Computed values

| Crystal | Symmetry | Functional | Result | experimental value |
|---|---|---|---|---|
| CsRb2HgF6 | P2_1/c | r2SCAN shifted to the HSE06 gap | refractive index at 589 nm at 54° to the c axis 1.66; index of refraction along b at a wavelength of 589 nm 1.71; n(589 nm) at 20° from the a axis 1.77 | - |
| BaSn(BO3)2 | R-3 | r2SCAN shifted to the HSE06 gap | ordinary refractive index at 589 nm 1.75; refractive index along the c axis at 589 nm 1.69 | - |
| C10H10F6N2O4 | P2_1/c | r2SCAN+rVV10 shifted to the HSE06 gap | refractive index at 589 nm at 24° to the c axis 1.51; index of refraction along b at a wavelength of 589 nm 1.63; n(589 nm) at 13° from the a axis 1.63 | - |
| H3B3O6 | Pnma | r2SCAN+rVV10 shifted to the HSE06 gap | refractive index along the a axis at 589 nm 1.56; index of refraction along b at a wavelength of 589 nm 1.42; refractive index along the c axis at 589 nm 1.56 | refractive index 1.503 (orthorhombic, HBO2-III, at 589 nm, middle principal value) |
| Hf3Pt4Bi4 | I-42m | r2SCAN shifted to the HSE06 gap | ordinary refractive index at 589 nm 4.75; refractive index along the c axis at 589 nm 5.13 | - |
| Au3PoO6 | C2/m | r2SCAN shifted to the HSE06 gap | n(589 nm) at 43° from the a axis 1.34; index of refraction along b at a wavelength of 589 nm 0.25; refractive index at 589 nm at 43° to the c axis 2.63 | - |
| (H3O)BF4 | P-1 | r2SCAN+rVV10 shifted to the HSE06 gap | refractive index at 589 nm for light polarized at 44° to b 1.35; n(589 nm) at 37° from the a axis 1.38; refractive index at 589 nm at 13° to the c axis 1.39 | - |
| In2GeTe | I-42d | r2SCAN+rVV10 shifted to the HSE06 gap | ordinary refractive index at 589 nm 4.60; refractive index along the c axis at 589 nm 4.76 | - |
| NaLiNpS3 | P21/m | r2SCAN shifted to the HSE06 gap | n(589 nm) at 30° from the a axis 2.27; refractive index at 589 nm at 33° to the c axis 2.50; index of refraction along b at a wavelength of 589 nm 2.55 | - |
| BaAlOsO6 | P312 | r2SCAN shifted to the HSE06 gap | ordinary refractive index at 589 nm 2.55; refractive index along the c axis at 589 nm 2.41 | - |
| TlAc2OsO8 | P-1 | r2SCAN shifted to the HSE06 gap | n(589 nm) at 27° from the a axis 2.17; refractive index at 589 nm at 11° to the c axis 2.49; refractive index at 589 nm for light polarized at 32° to b 2.91 | - |
| BaSrMnTe3 | Pnma | r2SCAN+rVV10 shifted to the HSE06 gap | refractive index along the a axis at 589 nm 2.77; index of refraction along b at a wavelength of 589 nm 2.75; refractive index along the c axis at 589 nm 2.78 | - |
| SbH4PO4F6 | C2/c | r2SCAN+rVV10 shifted to the HSE06 gap | n(589 nm) at 40° from the a axis 1.46; index of refraction along b at a wavelength of 589 nm 1.47; refractive index at 589 nm at 45° to the c axis 1.47 | - |
| PbBi6O4(PO4)4 | P-1 | r2SCAN shifted to the HSE06 gap | refractive index at 589 nm for light polarized at 31° to b 2.06; refractive index at 589 nm at 20° to the c axis 2.11; n(589 nm) at 61° from the a axis 2.12 | - |
| Nd(OH)2Cl | P2_1/m | r2SCAN shifted to the HSE06 gap | refractive index (589 nm, nearly ⊥ bc plane) 1.82; index of refraction along b at a wavelength of 589 nm 1.84; refractive index at 589 nm at 3° to the c axis 1.84 | - |
| YAuSe2 | Pc | r2SCAN shifted to the HSE06 gap | index of refraction for 589 nm light polarized perpendicular to the bc-plane 3.67; index of refraction along b at a wavelength of 589 nm 4.37; refractive index along the c axis at 589 nm 4.78 | - |
| MnGeTeO6 | P312 | r2SCAN+U shifted to the HSE06 gap | ordinary refractive index at 589 nm 1.97; refractive index along the c axis at 589 nm 1.90 | - |
| Mn3Cr(PO4)6 | R3 | r2SCAN+U shifted to the HSE06 gap | ordinary refractive index at 589 nm 1.41; refractive index along the c axis at 589 nm 1.50 | - |
| Na2Zn(PO4)(OH) | P2_1/c | r2SCAN shifted to the HSE06 gap | refractive index at 589 nm at 27° to the c axis 1.56; n(589 nm) at 12° from the a axis 1.57; index of refraction along b at a wavelength of 589 nm 1.58 | - |
| CsGaSbH | P3m1 | r2SCAN+rVV10 shifted to the HSE06 gap | ordinary refractive index at 589 nm 3.19; refractive index along the c axis at 589 nm 2.56 | - |
| Rb2NpSe3 | C2/m | r2SCAN+rVV10 shifted to the HSE06 gap | refractive index n for 589 nm light polarised normal to (001) 2.25; refractive index at 589 nm for light polarized at 20° to b 2.50; n(589 nm) at 20° from the a axis 2.53 | - |
| Cs2Pd(CO3)2 | C2/m | r2SCAN shifted to the HSE06 gap | refractive index along the c axis at 589 nm 1.64; index of refraction for 589 nm light polarized perpendicular to the bc-plane 1.69; index of refraction along b at a wavelength of 589 nm 1.85 | - |
| C5H9N2O8Y | C222_1 | r2SCAN+rVV10 shifted to the HSE06 gap | refractive index along the a axis at 589 nm 1.61; index of refraction along b at a wavelength of 589 nm 1.63; refractive index along the c axis at 589 nm 1.57 | - |
| CsRbGa3 | I4/mmm | r2SCAN shifted to the HSE06 gap | ordinary refractive index at 589 nm 5.26; refractive index along the c axis at 589 nm 4.27 | - |
| Fr2HgPdCl6 | I4/mmm | r2SCAN+rVV10 shifted to the HSE06 gap | ordinary refractive index at 589 nm 2.17; refractive index along the c axis at 589 nm 2.51 | - |
| Fe5O4F8 | Cmmm | r2SCAN+U shifted to the HSE06 gap | refractive index along the a axis at 589 nm 2.57; index of refraction along b at a wavelength of 589 nm 1.76; refractive index along the c axis at 589 nm 2.43 | - |
| C18H4F4N4S4 | P-1 | r2SCAN+rVV10 shifted to the HSE06 gap | n(589 nm) at 40° from the a axis 1.66; refractive index at 589 nm for light polarized at 16° to b 2.14; refractive index at 589 nm at 37° to the c axis 4.69 | - |
| TlSrNpBr6 | P-31c | r2SCAN+rVV10 shifted to the HSE06 gap | ordinary refractive index at 589 nm 1.82; refractive index along the c axis at 589 nm 1.79 | - |
| Na3BiSiO4(CO3) | P21/m | r2SCAN shifted to the HSE06 gap | index of refraction along b at a wavelength of 589 nm 1.77; n(589 nm) at 22° from the a axis 1.78; refractive index at 589 nm at 20° to the c axis 1.81 | - |
| KCaSbCl6 | P312 | r2SCAN+rVV10 shifted to the HSE06 gap | ordinary refractive index at 589 nm 1.91; refractive index along the c axis at 589 nm 1.87 | - |
| TiSnTe6 | C2/m | r2SCAN+rVV10 shifted to the HSE06 gap | index of refraction along b at a wavelength of 589 nm 3.47; refractive index at 589 nm at 12° to the c axis 4.54; n(589 nm) at 27° from the a axis 4.18 | - |
| Rb2Te2O7 | Pbam | r2SCAN shifted to the HSE06 gap | refractive index along the a axis at 589 nm 1.88; index of refraction along b at a wavelength of 589 nm 1.88; refractive index along the c axis at 589 nm 1.86 | - |